Simulation summary

1. C3TiV2 (No. 12): r2SCAN bulk modulus K 302 GPa
2. Ti4SnC2Te (P-6m2): r2SCAN bulk modulus K 143 GPa
3. lithium gallate (No. 122): r2SCAN+rVV10 bulk modulus K 101 GPa
4. Na2SnICl3 (Amm2): PBEsol bulk modulus K 17 GPa
5. B2C2Ho (No. 127): r2SCAN bulk modulus K 191 GPa
6. cubic cadmium fluoride: PBE bulk modulus K 94 GPa [measured: bulk modulus = 100.56 GPa (fluorite, 295 K, isothermal, ultrasonic pulse)]
7. As3Se2 (No. 166): r2SCAN+rVV10 bulk modulus K 42 GPa
8. B2 GaNi (No. 221): r2SCAN bulk modulus K 178 GPa
9. CaO6Sr2W (No. 14): r2SCAN bulk modulus K 127 GPa
10. AlBr6Ti (No. 148): PBEsol bulk modulus K 33 GPa
11. Ba2CuWO6 (C2/m): r2SCAN bulk modulus K 109 GPa
12. ordered Cs0.5K0.5TaO3 (No. 225): PBEsol bulk modulus K 198 GPa
13. ordered GeS0.5Se1.5 (No. 5): PBEsol bulk modulus K 19 GPa
14. Au6GeZn8 (No. 148): r2SCAN bulk modulus K 108 GPa
15. N4NbTiZr2 (No. 25): PET-OMat-S (machine-learned potential) bulk modulus K 250 GPa
16. SbTiY (No. 129): PET-MAD-S 1.6 (machine-learned potential) bulk modulus K 77 GPa
17. LiSiAsTe (Pca21): r2SCAN bulk modulus K 34 GPa
18. AsNZr2 (No. 123): PBEsol bulk modulus K 166 GPa
19. Ni5Pt3 (No. 123): r2SCAN bulk modulus K 228 GPa
20. O8PbSi3 (No. 10): PET-OMAD-S (machine-learned potential) bulk modulus K 231 GPa
21. Pb5Sn3 (No. 160): PBEsol bulk modulus K 33 GPa
22. Fe4PdPt (F-43m): r2SCAN bulk modulus K 190 GPa
23. Bi6O12Se (No. 148): r2SCAN bulk modulus K 77 GPa
24. S4Tm3 (No. 139): r2SCAN+rVV10 bulk modulus K 90 GPa